First-principles data

tetragonal FeRhAl2 in P4/mmm; r²SCAN; mean atomic volume: 12.9 A^3/atom
rhombohedral CaBi2HfO6 in R3, 300 K; r²SCAN; cubic anharmonic force as a percentage of the harmonic force at classical thermal displacements: 16; four-phonon share of heat-carrying phonon scattering in per cent: 16; percentage of κ_lat carried by phonon coherences: 24
tetragonal manganese(II,III) oxide in I41/amd; r2SCAN+U; phonon mean free path at 50% cumulative lattice thermal conductivity at room temperature (BTE, r2SCAN+U): 59.2 nm; relative weight of four-phonon processes in the scattering of heat-conducting phonons at room temperature (r2SCAN+U Boltzmann transport): 5.0 %
Cu3VSe4(100) covered by BaMoO3(100); r2SCAN+rVV10; shortest nearest-neighbour distance across the interface: 1.85 angstrom